DFT results

Calculations on AlO4ScZn in R3m, rhombohedral with WC yield a volume of the conventional unit cell (hexagonal axes) of 227.1 Å³ and a number of formula units Z of 3.
With optB88-vdW, we obtain for C2CrMoVW in P4mm, tetragonal a volume of the conventional unit cell (Z = 1) of 67.13 Å³ and a volume per atom of 11.19 Å³.
Calculations on caustic soda in R3m, rhombohedral with PBEsol+D3 yield a volume of the conventional unit cell (hexagonal axes) of 85.74 Å³ and a number of atoms in the cell of 9.
Calculations on yttrium orthotantalate in I-4m2, tetragonal with vdW-DF2 yield a volume of the conventional unit cell (12 atoms) of 187.5 Å³.
With HSE06, we obtain for post-perovskite magnesium metagermanate a volume of the conventional unit cell of 181.3 Å³ and a number of atoms in the cell of 20.
Calculations on MoN2Zr in R-3m, rhombohedral with optB88-vdW yield a volume of the conventional unit cell (hexagonal axes, 12 atoms) of 134.8 Å³.
With r²SCAN+D3, we obtain for thallium selenide iodide in P4/mnc, tetragonal a volume of the conventional unit cell (Z = 2) of 822.6 Å³.
With PET-OMat-S (machine-learned potential), we obtain for CoNiPt2Sc4 in R-3m, rhombohedral a volume of the conventional unit cell (hexagonal axes, Z = 3) of 404.9 Å³.
Calculations on AlCNb2 MAX phase with HSE06 yield a volume of the conventional unit cell (8 atoms) of 115.3 Å³ and a volume per atom of 14.41 Å³.
With r²SCAN, we obtain for SnGe3Si2N8 in R3m a volume of the conventional unit cell (hexagonal axes) of 416.0 Å³, a number of formula units Z of 3 and a volume per atom of 9.906 Å³.
With r²SCAN, we obtain for cuprous hexafluoroantimonate in R-3, rhombohedral a volume of the conventional unit cell (hexagonal axes) of 356.6 Å³ and a number of atoms in the cell of 24.
With AM05, we obtain for Au2BaGa in R-3m, rhombohedral a volume of the conventional unit cell (hexagonal axes) of 304.3 Å³, a number of atoms in the cell of 12 and a volume per atom of 25.36 Å³.
With LAK, we obtain for InO3Sn in P-31m, trigonal a volume of the conventional unit cell of 176.9 Å³ and a number of formula units Z of 2.
Calculations on Nb2Mn4Si5 in Ibam with SCAN yield a volume of the conventional unit cell of 577.3 Å³, a number of formula units Z of 4 and a volume per atom of 13.12 Å³.
Calculations on NiRu3 in Pmm2, orthorhombic with LDA yield a volume of the conventional unit cell of 49.97 Å³ and a number of atoms in the cell of 4.
With SevenNet-0 (machine-learned potential), we obtain for ordered Ba0.5Sr0.5ZrO3 in Pmm2, orthorhombic a volume of the conventional unit cell (10 atoms) of 151.3 Å³.
With GGA-PBEsol, we obtain for AlGa2Li in P4/mmm, tetragonal a volume of the conventional unit cell (4 atoms) of 62.60 Å³.
Calculations on corundum-type vanadium trioxide in R-3c, rhombohedral with optB88-vdW yield a volume of the conventional unit cell (hexagonal axes, 30 atoms) of 294.3 Å³.
With r²SCAN, we obtain for rutile hafnium dioxide a volume of the conventional unit cell (Z = 2) of 74.38 Å³.
Calculations on FeLa2LiO6 in R-3, rhombohedral with r²SCAN+rVV10 yield a volume of the conventional unit cell (hexagonal axes) of 331.8 Å³ and a number of formula units Z of 3.
Calculations on C3MoN3Ti5 in P3m1, trigonal with GFN1-xTB (tight binding) yield a volume of the conventional unit cell of 115.9 Å³ and a number of formula units Z of 1.
Calculations on BFe3Li2 in P4332, cubic with GGA-PBE yield a volume of the conventional unit cell of 263.3 Å³ and a number of atoms in the cell of 24.
With r²SCAN, we obtain for Ag3In4PdSr2 in P-4m2, tetragonal a volume of the conventional unit cell of 250.3 Å³ and a number of formula units Z of 1.
Calculations on Hf5Pt3 in P4/mmm, tetragonal with BEEF-vdW yield a volume of the conventional unit cell of 155.4 Å³ and a number of formula units Z of 1.